Calculated properties

| Crystal | Space group | Method | Unit cell volume (hexagonal axes) [Å³] | Number of formula units Z |
|---|---|---|---|---|
| C2Si3 | R-3m | GGA-PBEsol | 345.5 | 6 |